Computed values

Crystal & Symmetry & Case & Functional & Result \\
\hline
P42/mnm SnO2(110) on Pmc21 AlGaN2(010) [wurtzite (10-10)] & - & - & r2SCAN+rVV10 with HSE06 band edges & barrier height for holes going from SnO$_{2}$ to AlGaN$_{2}$ -1.35 eV; barrier height for electrons going from AlGaN$_{2}$ to SnO$_{2}$ -2.88 eV \\
intermetallic LaPd$_{4}$CuGa$_{2}$ & R-3m & - & r2SCAN & average Bader charge of La 1.54 e; average Bader charge of Pd -0.67 e; average Bader charge of Cu 0.22 e; average Bader charge of Ga 0.45 e \\
V$_{12}$MoSi$_{3}$ (vanadium molybdenum silicide) & Pmmm & - & r2SCAN & theoretical band gap 0.00 eV \\
Y$_{5}$Al$_{2}$Sb$_{2}$ (yttrium aluminum antimonide) & Cmce & - & r2SCAN+rVV10 & density of states at the Fermi level with spin-orbit coupling 0.39 per eV per atom \\
CrTiNbO$_{6}$ (chromium titanium niobium oxide) & P4$_{2}$nm & - & r2SCAN+U & m* of holes parallel to the (001) plane 6.2 m₀; c-axis hole effective mass 7.7 m₀ \\
Fr$_{2}$NaMo$_{3}$F$_{12}$ (francium sodium molybdenum fluoride) & R-3m & - & r2SCAN+U & per-atom electron population of the occupied Mo(4d) states 3.8; VBM-referenced center of mass of the occupied Mo 4d partial DOS -2.88 eV; per-atom electron population of the occupied F(2p) states 5.7; VBM-referenced center of mass of the occupied F 2p partial DOS -4.59 eV \\
4H-SiC & - & P$_{Si}$-O$_{C}$ pair & HSE06 & net magnetic moment of the defect with charge +3 0 μ_B; net magnetic moment of the defect with charge +2 1 μ_B; net magnetic moment of the defect with charge +1 0 μ_B \\
ScSn3 & Cmcm & - & r2SCAN & heat of formation -0.33 eV/atom \\
Ge$_{7}$C & Pmm2 & +3% equibiaxial strain in (010) & PBEsol & volume per atom 20.7 A^3/atom \\
FeV(PO$_{4}$)$_{2}$ & P1 & - & r2SCAN+U & energy separation between the spin-up and spin-down valence band maxima 1.27 eV; spin splitting between the conduction band edges 0.03 eV \\
intermetallic Ba$_{2}$SrAu$_{2}$ & P4/mbm & - & r2SCAN & nearest-neighbour Sr–Au distance 3.38 Å; nearest-neighbour Ba–Au distance 3.40 Å \\
K$_{2}$LiGaF$_{6}$ (potassium lithium gallium fluoride) & Fm-3m & - & HSE06 & theoretical band gap 9.03 eV \\